When In2SnTe2 (C2/m) is calculated with r²SCAN+rVV10, the solar-weighted absorptance of an optically thick sample is 39 %, the luminous transmittance T_lum for a 10 nm thin film is 14 %, the hyperbolic bandwidth is 0.00 eV and the avg. Im ε_inter for λ from 800 to 2500 nm is 29.

We ran r²SCAN+rVV10 on In2SnSe (I-42d) and found that its solar-weighted absorptance of an optically thick sample is 60 %, its luminous transmittance T_lum for a 10 nm thin film is 35 %, its hyperbolic bandwidth is 0.00 eV and its avg. Im ε_inter for λ from 800 to 2500 nm is 5.2.

When LaRhP2 (R-3m, No. 166) is calculated with r2SCAN, the solar-weighted absorptance of an optically thick sample is 50 %, the luminous transmittance T_lum for a 10 nm thin film is 26 %, the hyperbolic bandwidth is 0.00 eV and the avg. Im ε_inter for λ from 800 to 2500 nm is 26.